First-principles data

formula  symmetry  functional  result
Ba2ZnN2  I4/mmm, No. 139  PET-OMat-S (machine-learned potential)  unit-cell volume 231.7 Å³; number of formula units Z 2; volume per atom 23.17 Å³
antiperovskite Ca3SnO  Pm-3m  optB88-vdW  cell volume V (5 atoms) 111.6 Å³
TiGeSi  Fdd2, No. 43  GGA-PBE  unit-cell volume (Z = 8) 365.5 Å³
Ba2HgMoO6  I4/m, No. 87  HSE06  unit-cell volume 297.9 Å³; number of formula units Z 2
Ti8V4PdAu3  Cm, No. 8  GGA-PBEsol  unit cell volume (Z = 2) 484.1 Å³; volume per atom 15.13 Å³
NbV  Pm-3m  BLYP  volume of the unit cell (2 atoms) 33.00 Å³
NbHSe2  R3m  vdW-DF-cx  unit cell volume (hexagonal axes, 12 atoms) 198.1 Å³
NaInTe2  I4/mcm, No. 140  GGA-PBEsol  unit cell volume (Z = 4) 478.3 Å³; volume per atom 29.89 Å³